Calculated properties

Crystal  Space group  Theory  Remark  Net moment [μB/formula unit]
ZnPt2Pd  Cmmm  r2SCAN  -  0.00
Hg8Zn3NiTe12  P1  r²SCAN+rVV10  -  0.00
Cr4CdO9  P4/n  r2SCAN  another spin order may be lower  7.99
Fe2NiSi  F-43m  PBEsol  -  4.47
Heusler NbCo2Al  Fm-3m  HSE12s  -  2.39
NiPdF6  R-3  r²SCAN+U  -  2.0
Ni2Co3Fe3  P4mm  PBEsol  -  14.14
WFe2Co9Ga4  P4/mmm  r2SCAN  -  18.80
Ti3B4  Immm  PBEsol  -  0.00
Sn3Fe13  Pm-3m  OFR2  -  29.73
TcPbTl2Cl8  P-1  r²SCAN+rVV10  -  0.00
GaNi6Cr  P4/mmm  r2SCAN  -  1.4
Ca2ZnO3  C2/c  r2SCAN  -  0.00
RuLaCa2O6  C2/m  HSE06  another spin order may be lower  3.0
YAgTe2  R3m  r²SCAN+D3  -  0.00
CoFe3Ir4Zr4  P2/m  PBEsol  another spin order may be lower  5.60
MnSiO3  R-3  r2SCAN  -  0.00
Cr4AlSe8  F-43m  r2SCAN  -  11.00
OsC2O2I3  Cm  r²SCAN+D3  -  0.00
VMn2SbTe5  P3m1  PBE+D3(BJ)  another spin order may be lower  11.48
Ga3CoHf3  C2/m  r2SCAN  -  0.00
Ba2PoTe4  C2/m  r²SCAN+rVV10  -  0.00
CoRh3O6  R-3m  r²SCAN+U  -  0.00
ZrLi2S3  C2/c  PBE  -  0.00